Simulation summary

monoclinic Zr₆TiGeO₁₆ (C2, No. 5) by DFT (PBE) -> directional harmonic mean hole mass ⟨1/m_h*⟩⁻¹ 1.901 m_0
tetragonal Np₂SnGe₂ (P4/mbm, No. 127) by r2SCAN meta-GGA -> D_calc 10.33 g/cm3, ΔE vs. competing phases 14 meV/atom, cohesive energy per atom 4.49 eV/atom, density of states at the Fermi level 0.48 per eV per atom